{"compound": "orthorhombic Ca2Fe2O5", "space_group": "Pnma", "method": "vdW-DF3-opt2", "m_spin(Fe) [μ_B]": 3.42, "experimental value": "ordered moment 4.5 μB (for Fe, 4.2 K)"}